With r2SCAN meta-GGA, we obtain for ScMnRu2C (P4/mmm) an energy above the convex hull of 15 meV per atom, an E_coh per atom of 5.82 eV per atom, a density of states at the Fermi energy of 0.42 per eV per atom, an unrenormalized Sommerfeld coefficient γ_0 of 4.90 mJ/(mol K²) and a D_calc of 7.92 g/cm3. With r2SCAN meta-GGA, we obtain for Ho8CoGa3 (P63mc, hexagonal) an energy above the convex hull of 0.0 meV per atom, a density of states at the Fermi energy of 0.05 per eV per atom, an unrenormalized Sommerfeld coefficient γ_0 of 1.4 mJ/(mol K²) and a D_calc of 9.06 g/cm3. With r²SCAN+rVV10, we obtain for BiSb2As (R3m, rhombohedral) an energy above the convex hull of 76 meV per atom, an E_coh per atom of 2.75 eV per atom, a density of states at the Fermi energy of 0.17 per eV per atom, an unrenormalized Sommerfeld coefficient γ_0 of 1.56 mJ/(mol K²), a D_calc of 7.11 g/cm3 and an E_form (SOC) of 0.065 eV per atom. Calculations on PrVO4 (I41/amd) with r²SCAN, quasi-harmonic to first order, at constant pressure, with the electrons' part, if any yield a heat capacity at constant pressure at 300 K (r2SCAN) of 112.2 J/(mol K). With r2SCAN meta-GGA, we obtain for PbAl2O4 (Ama2, orthorhombic) a phonon entropy at 50 K of 16.8 J/(mol K), a phonon entropy at 100 K of 44.8 J/(mol K), a phonon entropy at 200 K of 95.9 J/(mol K), a phonon entropy at 298 K of 140.0 J/(mol K), a phonon entropy at 600 K of 239.4 J/(mol K) and a phonon entropy at 1000 K of 322.7 J/(mol K). With r2SCAN meta-GGA, we obtain for YPd14Bi (P4/mmm, tetragonal) an energy above the convex hull of 27 meV per atom, an E_coh per atom of 4.26 eV per atom, a density of states at the Fermi energy of 1.03 per eV per atom, an unrenormalized Sommerfeld coefficient γ_0 of 39.0 mJ/(mol K²), a D_calc of 11.58 g/cm3 and an E_form (SOC) of -0.257 eV per atom. With r2SCAN meta-GGA, we obtain for Hf2NiB2 (Cmmm, orthorhombic) an energy above the convex hull of 90 meV per atom, an E_coh per atom of 6.70 eV per atom, a density of states at the Fermi energy of 0.42 per eV per atom, an unrenormalized Sommerfeld coefficient γ_0 of 4.90 mJ/(mol K²), a D_calc of 11.78 g/cm3 and an E_form (SOC) of -0.755 eV per atom. With r2SCAN meta-GGA, we obtain for Ru2VGa (Fm-3m) a molar heat capacity at constant volume at 50 K of 14.8 J/(mol K), a molar heat capacity at constant volume at 100 K of 52.4 J/(mol K), a molar heat capacity at constant volume at 200 K of 83.2 J/(mol K), a molar heat capacity at constant volume at 298 K of 91.6 J/(mol K), a molar heat capacity at constant volume at 600 K of 97.6 J/(mol K) and a molar heat capacity at constant volume at 1000 K of 99.2 J/(mol K). Calculations on Na2CuP2O7 (C2/c, monoclinic) with r2SCAN meta-GGA yield a phonon entropy at 50 K of 17 J/(mol K), a phonon entropy at 100 K of 59 J/(mol K), a phonon entropy at 200 K of 146 J/(mol K), a phonon entropy at 298 K of 220 J/(mol K), a phonon entropy at 600 K of 384 J/(mol K) and a phonon entropy at 1000 K of 524 J/(mol K). With r²SCAN+U, we obtain for MnV(PO4)2F2 (P-1, triclinic) a phonon entropy at 50 K of 13 J/(mol K), a phonon entropy at 100 K of 52 J/(mol K), a phonon entropy at 200 K of 143 J/(mol K), a phonon entropy at 298 K of 224 J/(mol K), a phonon entropy at 600 K of 414 J/(mol K) and a phonon entropy at 1000 K of 578 J/(mol K). With PBEsol+DMFT, we obtain for WMo2Cr(110) (F-43m, cubic) (8.7 Å thick film) a Sommerfeld parameter γ of 12.392 mJ/(mol K²). With PBEsol+DMFT, we obtain for ε-Co3N (+0.8% (10-10) biaxial strain) a Sommerfeld parameter γ of 42.40 mJ/(mol K²). Calculations on AgMnPdO4 (Imma, orthorhombic) with r²SCAN+U yield a phonon entropy at 50 K of 13.3 J/(mol K), a phonon entropy at 100 K of 39.9 J/(mol K), a phonon entropy at 200 K of 95.9 J/(mol K), a phonon entropy at 298 K of 144.9 J/(mol K), a phonon entropy at 600 K of 250.6 J/(mol K) and a phonon entropy at 1000 K of 336.7 J/(mol K). Calculations on ScFe8Al3 (P3m1, trigonal) with r2SCAN meta-GGA yield an energy above the convex hull of 134 meV per atom, an E_coh per atom of 4.43 eV per atom, a density of states at the Fermi energy of 0.71 per eV per atom, an unrenormalized Sommerfeld coefficient γ_0 of 20.0 mJ/(mol K²) and a D_calc of 5.99 g/cm3. With PBEsol+DMFT, we obtain for VIr2Al8 (Immm, orthorhombic) a Sommerfeld parameter γ of 3.98 mJ/(mol K²). With r2SCAN meta-GGA, we obtain for Sr2CaPt4Zn3 (P-4m2, tetragonal) an energy above the convex hull of 77 meV per atom, an E_coh per atom of 4.04 eV per atom, a density of states at the Fermi energy of 0.40 per eV per atom, an unrenormalized Sommerfeld coefficient γ_0 of 9.5 mJ/(mol K²), a D_calc of 9.47 g/cm3 and an E_form (SOC) of -0.723 eV per atom. With r²SCAN+rVV10, we obtain for KTl2RuBr8 (P2/m, monoclinic) an energy above the convex hull of 70 meV per atom, an E_coh per atom of 2.80 eV per atom, a density of states at the Fermi energy of 0.58 per eV per atom, an unrenormalized Sommerfeld coefficient γ_0 of 16.4 mJ/(mol K²), a D_calc of 5.37 g/cm3 and an E_form (SOC) of -0.770 eV per atom. Calculations on CoNi14Cu (Amm2, orthorhombic) with r2SCAN meta-GGA yield an energy above the convex hull of 37 meV per atom, an E_coh per atom of 4.58 eV per atom, a density of states at the Fermi energy of 1.14 per eV per atom, an unrenormalized Sommerfeld coefficient γ_0 of 42.9 mJ/(mol K²) and a D_calc of 9.23 g/cm3. With r²SCAN+rVV10, we obtain for Cs3RbK2Bi2 (P3m1) a phonon entropy at 50 K of 143.2 J/(mol K), a phonon entropy at 100 K of 263.2 J/(mol K), a phonon entropy at 200 K of 396.8 J/(mol K), a phonon entropy at 298 K of 475.2 J/(mol K), a phonon entropy at 600 K of 614.4 J/(mol K) and a phonon entropy at 1000 K of 716.0 J/(mol K). With PBEsol+DMFT, we obtain for CoPt2AgAl4 (Pmmm) a Sommerfeld parameter γ of 14.888 mJ/(mol K²). With r2SCAN meta-GGA, we obtain for LaMg3Ag2 (C2/m, monoclinic) an energy above the convex hull of 58 meV per atom, an E_coh per atom of 2.64 eV per atom, a density of states at the Fermi energy of 0.72 per eV per atom, an unrenormalized Sommerfeld coefficient γ_0 of 10.20 mJ/(mol K²) and a D_calc of 4.97 g/cm3. Calculations on a two-dimensional structure of NbFeS5 (P21/m, monoclinic) (N = 2 layers) with PBEsol+DMFT yield a Sommerfeld parameter γ of 23.842 mJ/(mol K²). With r2SCAN meta-GGA, we obtain for Y2IrPdSi4 (Amm2) an energy above the convex hull of 43 meV per atom, an E_coh per atom of 5.70 eV per atom, a density of states at the Fermi energy of 0.32 per eV per atom, an unrenormalized Sommerfeld coefficient γ_0 of 6.08 mJ/(mol K²), a D_calc of 6.81 g/cm3 and an E_form (SOC) of -0.929 eV per atom. Calculations on Pt3RhTe8 (C2/m, monoclinic) with r²SCAN+rVV10 yield an energy above the convex hull of 0.0 meV per atom, an E_coh per atom of 4.14 eV per atom, a density of states at the Fermi energy of 0.18 per eV per atom, an unrenormalized Sommerfeld coefficient γ_0 of 5.3 mJ/(mol K²), a D_calc of 9.54 g/cm3 and an E_form (SOC) of -0.434 eV per atom. With r²SCAN+rVV10, we obtain for Sn2Te5 (C2/m) a phonon entropy at 50 K of 83.3 J/(mol K), a phonon entropy at 100 K of 172.9 J/(mol K), a phonon entropy at 200 K of 284.2 J/(mol K), a phonon entropy at 298 K of 351.4 J/(mol K), a phonon entropy at 600 K of 472.5 J/(mol K) and a phonon entropy at 1000 K of 561.4 J/(mol K). With r2SCAN meta-GGA, we obtain for Ni3AgO (Pm-3m, cubic) an energy above the convex hull of 305 meV per atom, an E_coh per atom of 4.10 eV per atom, a density of states at the Fermi energy of 0.50 per eV per atom, an unrenormalized Sommerfeld coefficient γ_0 of 5.85 mJ/(mol K²) and a D_calc of 8.78 g/cm3. Calculations on TiTaWMo (Cmm2, orthorhombic) with PBEsol+DMFT yield a Sommerfeld parameter γ of 11.964 mJ/(mol K²). With r2SCAN meta-GGA, we obtain for Sr2Ti2As2OF2 (I4/mmm, tetragonal) a phonon entropy at 50 K of 19.8 J/(mol K), a phonon entropy at 100 K of 76.5 J/(mol K), a phonon entropy at 200 K of 182.7 J/(mol K), a phonon entropy at 298 K of 259.2 J/(mol K), a phonon entropy at 600 K of 407.7 J/(mol K) and a phonon entropy at 1000 K of 520.2 J/(mol K). Calculations on BaAu2GeSe4 (I222) with r²SCAN+rVV10 yield a phonon entropy at 50 K of 77.6 J/(mol K), a phonon entropy at 100 K of 163.2 J/(mol K), a phonon entropy at 200 K of 280.0 J/(mol K), a phonon entropy at 298 K of 354.4 J/(mol K), a phonon entropy at 600 K of 491.2 J/(mol K) and a phonon entropy at 1000 K of 592.8 J/(mol K). With PBEsol+DMFT, we obtain for V3N2 (R-3c, rhombohedral) a Sommerfeld parameter γ of 10.555 mJ/(mol K²). Calculations on KCa3(CO3)4 (R32, rhombohedral) with r2SCAN meta-GGA yield an energy above the convex hull of 44 meV per atom, an E_coh per atom of 5.76 eV per atom, a density of states at the Fermi energy of 0.57 per eV per atom, an unrenormalized Sommerfeld coefficient γ_0 of 27.2 mJ/(mol K²) and a D_calc of 2.45 g/cm3. Calculations on MgGaSn (I4mm, tetragonal) with r2SCAN meta-GGA yield an energy above the convex hull of 182 meV per atom, an E_coh per atom of 2.56 eV per atom, a density of states at the Fermi energy of 0.41 per eV per atom, an unrenormalized Sommerfeld coefficient γ_0 of 2.91 mJ/(mol K²), a D_calc of 5.42 g/cm3 and an E_form (SOC) of 0.041 eV per atom.